Calculated properties

HSE06 with spin-orbit coupling predicts that Cs2CdGe3Se8 [P2_12_12_1, orthorhombic] (geometry optimized at the r²SCAN+rVV10 level) has a calculated minimum direct band gap of 2.34 eV. Experimentally, it has a band gap of 2.49 eV (orthorhombic).